First-principles data

| compound | space group | method | result |
|---|---|---|---|
| CoSnSb (cobalt tin antimonide) | Pmn21 | DFT (r2SCAN) | electric field gradient Vzz at Co 7.00 ×10²¹ V/m²; ηQ(Co) 0.53; magnitude of CQ(Co) 71.1 MHz; highest-frequency Co NQR line 14.8 MHz; electric field gradient Vzz at Sn -20.7 ×10²¹ V/m²; ηQ(Sn) 0.21 |
| Y3ZnAl3Ge2 | P-62m | DFT (r2SCAN) | modulus of rigidity (G) 52.0 GPa; E 130 GPa; Poisson ratio (ν) 0.25; density 5.16 g/cc; B 85.7 GPa; A^U 0.43 |
| Ir2Cu2Pd | R-3m | PET-OMat-S (machine-learned potential) | lowest zone-centre optic mode frequency (negative when imaginary) 55.35 cm-1 |
| C5H6NO7V3 | P21 | r2SCAN+rVV10 | number of 2p electrons per nitrogen atom in filled states 2.8; N 2p-band center vs. VBM (occupied states) -7.46 eV; number of 1s electrons per hydrogen atom in filled states 0.6; H 1s-band center vs. VBM (occupied states) -7.38 eV; number of 3d electrons per vanadium atom in filled states 3.0; V 3d-band center vs. VBM (occupied states) -4.37 eV |